First-principles data

## Hg2AuTe2F (space group P-1)
r2SCAN+D4 results
net moment per formula unit: 0.00 μB

## Mg$_2$CdSe$_3$ (space group Cc)
r²SCAN results
net magnetic moment: 0.00 μB per formula unit

## TiVO$_4$ (space group Cmmm)
BLYP results
total spin moment: 1.00 μB per formula unit

## InSe (space group Pnma)
r2SCAN+rVV10 results
total spin moment: 0.00 μB/formula unit

## Ag$_7$VO$_6$ (space group R3)
r²SCAN results
magnetic moment: 0.00 μB/formula unit

## FeAg$_3$ (space group Pm$\bar{3}$m)
WC results
remark: not the ground state
total spin moment per formula unit: 2.96 μB

## CoZn$_2$Al$_4$ (space group Cmcm)
r²SCAN results
net moment: 0.00 μB/formula unit

## Fe$_5$CoSn$_2$ (space group Amm2)
r²SCAN results
net magnetic moment: 15.10 μB/formula unit